{"formula": "Ag4Mg3Gd", "sg": "Im-3m", "xc": "DFT (r2SCAN)", "total spin moment [μB per formula unit]": 8.10}
{"formula": "ErAuO2", "sg": "R-3m", "xc": "DFT (r2SCAN)", "remark": "4f moments left out", "total spin moment [μB per formula unit]": 0.00}
{"formula": "Au7Li", "sg": "Im-3m", "xc": "DFT (r2SCAN)", "total spin moment [μB per formula unit]": 0.00}
{"formula": "Tl7BaNa", "sg": "P-6m2", "xc": "DFT (r2SCAN)", "total spin moment [μB per formula unit]": 0.00}
{"formula": "NpYLiS4", "sg": "Imma", "xc": "r²SCAN+rVV10", "total spin moment [μB per formula unit]": 0.00}
{"formula": "NpO2H2Cl", "sg": "P21/m", "xc": "DFT (r2SCAN)", "total spin moment [μB per formula unit]": 0.00}
{"formula": "Au3Cs", "sg": "Pmmm", "xc": "DFT (r2SCAN)", "total spin moment [μB per formula unit]": 0.00}
{"formula": "GaCoMn2N", "sg": "P4/mmm", "xc": "LDA (VWN)", "remark": "another spin order may be lower", "total spin moment [μB per formula unit]": 2.41}